## α-cristobalite silicon(IV) oxide
PET-MAD-S 1.6 (machine-learned potential) results
volume of the conventional unit cell: 172.4 Å³
number of formula units Z: 4

## YAgTe2 in P-42_1m, tetragonal
r²SCAN results
volume of the conventional unit cell (Z = 2): 239.6 Å³

## MoHg7 in Fm-3m, cubic
PET-OMat-S (machine-learned potential) results
unit cell volume (32 atoms): 707.2 Å³

## NiVTcO7 in P2_13, cubic
r2SCAN+U+rVV10 results
unit cell volume: 616.4 Å³
number of atoms in the cell: 40
volume per atom: 15.41 Å³

## YThNi4B4C2 in Cmmm, orthorhombic
r²SCAN results
unit cell volume: 267.2 Å³
number of atoms in the cell: 24

## Ti2Ge3O10 in P1
r²SCAN results
unit cell volume: 292.8 Å³
number of formula units Z: 2

## CsTb3Ni8As8 in P4/mmm, tetragonal
r²SCAN results
unit cell volume (Z = 1): 353.8 Å³

## Zr15VSi16 in Cm
GGA-PBEsol results
unit cell volume: 1090 Å³
number of formula units Z: 2
volume per atom: 17.03 Å³

## Ca2CoPtN in P4/mmm, tetragonal
PET-OMat-S (machine-learned potential) results
cell volume: 87.87 Å³
number of formula units Z: 1
volume per atom: 17.57 Å³

## Ga3PAs2 in P6_3mc, hexagonal
GFN1-xTB (tight binding) results
cell volume: 281.9 Å³
number of formula units Z: 2

## sodium tetrafluoroaurate(III) in I4/mcm, tetragonal
r2SCAN+rVV10 results
volume of the unit cell: 319.7 Å³
number of atoms in the cell: 24
volume per atom: 13.32 Å³

## Cu5Sn in C2/m, monoclinic
HSE results
cell volume (Z = 2): 163.5 Å³

## Ga5PAs4 in I-4m2, tetragonal
GGA-PBEsol results
volume of the unit cell: 442.4 Å³
number of formula units Z: 2
volume per atom: 22.12 Å³

## AuSn2Sb2 in Aea2, orthorhombic
SevenNet-0 (machine-learned potential) results
unit cell volume (Z = 4): 537.1 Å³

## ThNiSi2 in Cmcm, orthorhombic
r²SCAN results
unit cell volume: 277.0 Å³
number of atoms in the cell: 16
volume per atom: 17.31 Å³

## Sc5MgAl3 in P6_3/mcm, hexagonal
r²SCAN results
cell volume: 377.3 Å³
number of atoms in the cell: 18
volume per atom: 20.96 Å³